{"compound": "trigonal SnCdSeTe", "space_group": "P3m1", "method": "GGA-PBE", "conventional cell volume [Å³]": 138.6, "number of atoms in the cell": 4}
{"compound": "orthorhombic CaLiSb", "space_group": "Pnma", "method": "r²SCAN", "unit-cell volume [Å³]": 295.8, "number of formula units Z": 4}
{"compound": "orthorhombic Ga2BaSe2Te2", "space_group": "Cccm", "method": "r²SCAN", "cell volume [Å³]": 925.5, "number of formula units Z": 4, "volume per atom [Å³]": 33.05}
{"compound": "monoclinic Ga4Co3", "space_group": "C2/m", "method": "r²SCAN", "unit cell volume [Å³]": 178.5, "number of formula units Z": 2}
{"compound": "rhombohedral AlZn3Ni3", "space_group": "R-3m", "method": "HSE", "cell volume V (hexagonal axes) [Å³]": 276.1, "number of formula units Z": 3}
{"compound": "orthorhombic VNa5O5", "space_group": "Pbcm", "method": "r²SCAN", "volume of the conventional unit cell [Å³]": 601.0, "number of atoms in the cell": 44, "volume per atom [Å³]": 13.66}
{"compound": "trigonal Pd2LaMgGe2", "space_group": "P-3m1", "method": "BLYP", "unit cell volume [Å³]": 125.1, "number of formula units Z": 1, "volume per atom [Å³]": 20.86}
{"compound": "InMoN2", "space_group": "P63/mmc", "method": "r²SCAN", "unit cell volume [Å³]": 103.0, "number of formula units Z": 2}
{"compound": "monoclinic TiPbBa2O6", "space_group": "Cm", "method": "r²SCAN", "cell volume (Z = 4) [Å³]": 570.4}
{"compound": "LaMgGa", "space_group": "P-62m", "method": "r²SCAN", "volume of the unit cell [Å³]": 230.5, "number of formula units Z": 3}
{"compound": "MgZr2In7", "space_group": "P4/m", "method": "r²SCAN", "cell volume (20 atoms) [Å³]": 448.2, "volume per atom [Å³]": 22.41}
{"compound": "orthorhombic Mo2BC", "space_group": "Cmcm", "method": "r²SCAN", "unit cell volume [Å³]": 165.3, "number of atoms in the cell": 16}
{"compound": "β-SnTe", "method": "PBEsol+SOC", "volume of the unit cell [Å³]": 248.7, "number of atoms in the cell": 8}
{"compound": "hexagonal RhRu2", "space_group": "P-6m2", "method": "HSEsol", "unit cell volume [Å³]": 78.12, "number of atoms in the cell": 6, "volume per atom [Å³]": 13.02}
{"compound": "BaGa4O7", "space_group": "C2/c", "method": "r²SCAN", "volume of the conventional unit cell (Z = 4) [Å³]": 720.0}
{"compound": "tetragonal ordered Sr0.75Ca0.25H2", "space_group": "I4/mmm", "method": "SOGGA", "unit cell volume [Å³]": 367.9, "number of atoms in the cell": 24, "volume per atom [Å³]": 15.33}